DFT results

With HSE06, we obtain for CuNbTi2 [Fm-3m, No. 225] a volume of the unit cell (16 atoms) of 248.6 Å³.
With r2SCAN, we obtain for Pd9Be7Al2 [Cmmm] a volume of the conventional unit cell (Z = 2) of 427.3 Å³.